Computed values

## LiVOsGe in F4̄3m, No. 216
PBEsol results
longitudinal sound velocity v_l (polycrystalline): 5.502 km/s
S-wave velocity of the polycrystalline material: 2.883 km/s
θ_D from elastic constants: 409.3 K

## HfNb₄Mo in Amm2, No. 38
PBEsol results
longitudinal sound velocity v_l (polycrystalline): 4.757 km/s
S-wave velocity of the polycrystalline material: 2.012 km/s
θ_D from elastic constants: 260.0 K

## CsRbSe in F-43m
PET-MAD-S 1.6 (machine-learned potential) results
longitudinal sound velocity v_l (polycrystalline): 2.417 km/s
S-wave velocity of the polycrystalline material: 1.212 km/s
θ_D from elastic constants: 112.1 K

## Fe₂Pt₇ in Fmmm, No. 69
PBEsol results
longitudinal sound velocity v_l (polycrystalline): 4.549 km/s
S-wave velocity of the polycrystalline material: 2.293 km/s
θ_D from elastic constants: 314.8 K

## Ba₄As in Pm3̄m, No. 221
SevenNet-0 (machine-learned potential) results
longitudinal sound velocity v_l (polycrystalline): 3.726 km/s
S-wave velocity of the polycrystalline material: 1.387 km/s
θ_D from elastic constants: 122.4 K